Task: estimate the r2SCAN result for Pd2Te2Se (P21/m).
Answer: elastic tensor component C11 80.4 GPa, elastic tensor component C12 45.4 GPa, elastic tensor component C13 50.2 GPa, elastic tensor component C22 111 GPa, elastic tensor component C23 65.3 GPa and elastic tensor component C33 110 GPa

Task: estimate the r2SCAN+rVV10 result for a (10-14)-oriented surface of strontium hafnium antimonide SrHfSb₂ (R-3m, no. 166).
Answer: surface formation energy 0.6 J/m^2

Q: What does r2SCAN give for the Ba-Mg-In compound Ba₃MgIn (Cmcm, no. 63)?
A: The atomic volume is 45 Å^3/atom.

Task: estimate the r2SCAN result for the lithium aluminum arsenide Li₃AlAs₂ (Ibam, no. 72).
Answer: formation energy from the elements -0.8 eV/atom